DFT-r2SCAN predicts that LaSeF (P6_3mc, #186) has a harmonic mean of the directional hole effective masses of 2.062 m_e.